First-principles data

According to DFT-r2SCAN, FMoO₂ in Imma, #74 has a G of 86 GPa and a Young's modulus of elasticity of 224 GPa.